[PET-OMAD-S (machine-learned potential)] CN2Nb3W (Imm2, orthorhombic): unit cell volume = 162.5 Å³, number of formula units Z = 2
[LDA] BiCsF4 (P4/mmm, tetragonal): cell volume V = 106.9 Å³, number of formula units Z = 1, volume per atom = 17.81 Å³
[r2SCAN] KBaPO4 (potassium barium orthophosphate) (Pnma, orthorhombic): cell volume (28 atoms) = 436.8 Å³, volume per atom = 15.60 Å³
[PBEsol] Ba2CdO3 (Immm, orthorhombic): cell volume = 214.0 Å³, number of atoms in the cell = 12
[HSE06] Au2GaInS4 (I-4, tetragonal): unit cell volume = 363.5 Å³, number of atoms in the cell = 16
[HSE06] Ir3RuSr8 (Pm-3m, cubic): unit cell volume (Z = 1) = 380.0 Å³
[LDA] CdMnTe2 (P-3m1, trigonal): cell volume V (Z = 1) = 99.46 Å³
[BEEF-vdW] Ni4YbZn (F-43m, cubic): volume of the conventional unit cell = 327.8 Å³, number of formula units Z = 4, volume per atom = 13.66 Å³